We ran DFT (LDA) on InV4C2Sb [P-6m2] and found that its electronic DOS in a window of about ±0.2 eV centered on the Fermi energy is 0.743 states/eV per atom.
We ran DFT (r2SCAN) on a thin (100)-oriented layer of BiCuO3 (≈10-Å-thick layer with the outermost Bi substituted by As, indices in the ordered crystal's lattice basis) and found that its electronic DOS in a window of about ±0.2 eV centered on the Fermi energy is 0.381 states/eV per atom.